When monoclinic Cs₂Pa(O₂)F₅ (C2/c) is calculated with r2SCAN+rVV10, the volume of the conventional unit cell (40 atoms) is 736.0 Å³.